CoHfSnO6 (P-31c) was studied in r²SCAN+U+rVV10, where its ΔE$_{f}$ equals -2.15 eV per atom.
Within r²SCAN+rVV10, a film of W(111) (Im$\bar{3}$m) on WP$_{2}$(111) (Cmc2$_{1}$) is found to have a work of separation (WoS) of 4.11 J m-2, a shortest interatomic distance across the interface of 2.31 angstrom and a CPD of -0.34 eV.